DFT results

Mg6ZnVO8 (P4/mmm) by r2SCAN+U → E above hull 53 meV per atom, calculated density 4.27 g/cm^3
Zr2NpF11 (Ibam) by r2SCAN+U → E above hull 20 meV per atom, calculated density 4.78 g/cm^3